First-principles data

Sc3Rh2Si4 (Pnma, #62); DFT-r2SCAN; mean Bader basin volume V_Bader of Sc: 11.0 Å3; mean Bader basin volume V_Bader of Rh: 21.0 Å3; mean Bader basin volume V_Bader of Si: 17.9 Å3
CrSO4 (Cmcm, #63); r2SCAN+U; paramagnetic Curie temperature θp: -18 K
YZn3Si (I4mm, #107); DFT-r2SCAN; shear modulus G: 65.9 GPa; Young modulus: 160 GPa; Poisson's coefficient ν: 0.22; volumetric mass density: 6.06 g cm⁻³; hydrostatic bulk modulus: 94.0 GPa; A^U: 0.07
ordered Mg0.25Hg0.75Se (P-43m, #215); r2SCAN+rVV10; Mg–Se nearest-neighbor distance: 2.57 angstrom; Hg–Se nearest-neighbor distance: 2.66 angstrom
BiZnO2F (P4mm), at 300 K; r2SCAN+rVV10; median mean free path of heat carriers: 18 nm; median group velocity of heat-carrying phonons: 2.1 km/s; median relaxation time of heat-carrying phonons: 8.1 ps
ZnAl4As4Se (R3m); DFT-r2SCAN; frequency ω of the strongest infrared-active mode: 361 cm⁻¹; integrated molar absorption coefficient of the strongest IR band: 1893 km/mol; total infrared intensity: 3177 km/mol; wavenumber of the highest-lying longitudinal polar phonon: 397 cm⁻¹
Co3Al (Fm-3m); SCAN; net spin moment: 1.23 Bohr magnetons per atom
zirconium diselenide (ZrSe2) (R-3m, #166); r2SCAN+rVV10; effective hole mass parallel to the ab plane: 0.32 m₀; hole effective mass along [001]: 0.98 m₀
CsAuUS3 (Cmcm); r2SCAN+rVV10 shifted to the HSE06 gap; refractive index in the long-wavelength limit: 2.37; high-frequency dielectric constant ε∞: 5.64; n(589 nm): 2.58; long-wavelength birefringence: 0.338; refractive-index anisotropy at 589 nm: 0.543; direct optical absorption onset E_onset at 1 μm⁻¹: 2.43 eV
K3NdSm2O6 (C2/m, #12); DFT-HSE06 (remark: 4f levels left out); calculated electronic band gap: 5.23 eV
Ba3Ti2O7 (Fmm2, #42), barium vacancy defect, Wyckoff site 8c, atomic coordinates 0, 0.18, 0.0; r2SCAN with HSE06 band edges (remark: further charges may be stable); zero-phonon transition energy for electron capture by the q = -1 defect: 3.13 eV; E_rel (e⁻ capture at q = -1): 1.15 eV; mean phonon energy of the q → q − 1 electron-capture transition with q = -1: 54 meV; lower bound on the Huang–Rhys factor S for electron capture in charge state -1: 21.4; classical barrier for electron capture by multiphonon emission at a center of charge -1: 0.85 eV; PL peak position for radiative electron capture by the -1 charge state: 1.98 eV
film of rhombohedral CaSnF6 (01-12) on hexagonal WSe2 (0001); r2SCAN+rVV10; work per unit area to separate the interface into two free surfaces: 0.257 J/m2; minimum distance across the interface d_min: 3.04 angstrom; interface dipole: 0.0714 eV